As in Si(001) at +3% strain under Sb at Δμ = −0.7 eV by r2SCAN meta-GGA → surface energy per unit area 0.988 J/m^2, surface-clearing potential -1.14 eV, average surface stress 0.175 N/m, phase-boundary distance 0.38 eV
Ti<sub>5</sub>Sn<sub>3</sub>H<sub>8</sub> (space group P4/mmm) by r2SCAN, for its lowest face → E<sub>surf</sub> 0.35 J/m^2, work function 4.44 eV